1. rhombohedral magnesium selenide (space group R3m), -1.6% uniaxial strain along [1-100]: r²SCAN lowest optical phonon frequency at Γ (imaginary shown as negative) 51.14 cm⁻¹, directionally averaged lattice thermal conductivity κ_L at 300 K 20.54 W/m·K, phonon thermal conductivity perpendicular to the c-axis at 300 K 21.09 W/m·K, κ_L along the c axis at 300 K 19.45 W/m·K, lattice thermal conductivity (κ_xx + κ_yy + κ_zz)/3 at 300 K with one isotope per element 22.62 W/m·K
2. triclinic neodymium orthoborate: r²SCAN low-frequency dielectric constant 12 [measured: NdBO3 (phase not stated): static permittivity = 11 (ceramic, microwave frequency)]
3. BaAg2SnS4 (space group I222): r2SCAN + spin-orbit coupling (remark: The undoped crystal's own electrons and holes change the coefficient by 10 μV/K or more up to 10¹⁸ per cm³ at 900 K, and the second set's often at heavier doping and lower temperature too. Those values hang on the gap, and on giving electrons and holes the same relaxation time. r2SCAN usually makes a gap too narrow. HSE06 gives these bands a gap of 1.38 eV) n_i(600 K) 7.6e+15 cm^-3, n_i(900 K) 2.1e+17 cm^-3
4. triclinic C14H14N4O6 (space group P-1): r2SCAN+rVV10 shifted to the HSE06 gap direct optical absorption onset E_onset at 1 μm⁻¹ 3.25 eV, calculated offset of the absorption onset above the band gap 0.04 eV, direct optical absorption onset E_onset at 10 μm⁻¹ 3.44 eV, 589 nm absorption coefficient due to k-conserving transitions 0.00 per μm, photovoltaic efficiency limit of a 0.5 μm film from direct optical transitions 2.3 %
5. rhombohedral SrLa2Ru (space group R-3m): r²SCAN main component V_zz of the EFG tensor at Sr 0.98 ×10²¹ V/m², η_Q(Sr) 0.00, magnitude of C_Q(Sr) 7.23 MHz, highest Sr NQR frequency 1.20 MHz, main component V_zz of the EFG tensor at La 3.67 ×10²¹ V/m², η_Q(La) 0.00
6. Co3RuIr4 (space group P4/mmm): r²SCAN formation energy per atom 0.0 eV atom⁻¹
7. tetragonal FeNi4Pt4 (space group I4/mmm): r²SCAN total DOS at the Fermi energy calculated with SOC 0.59 per eV per atom, atomization energy per atom with SOC 5.02 eV atom⁻¹
8. tetragonal BaAl4Ge2Si (space group P4/mmm): SevenNet-l3i5 (machine-learned potential) (remark: doubtful: it relaxed to a cell whose proportions differ from the given one's by over 8%; without LO-TO splitting) maximum zone-center phonon frequency (no LO-TO splitting) 230 cm⁻¹